DFT results

Compound, Space group, System, Theory, Change in volume [%]
ZrPd8, I4/mmm, at 2 GPa, r²SCAN, -1.060
rhombohedral CoRhCl6, #148, external pressure of 3 GPa, r²SCAN, -5.549
rhombohedral ordered AlSb0.75As0.25, #166, external pressure of 6 GPa, r²SCAN, -6.990
hexagonal boron tribromide (BBr3), #176, external pressure of 4 GPa, HSE06+D3, -29.29
CsLiTeBr4Cl2, C2, at 2 GPa, HSE06, -12.60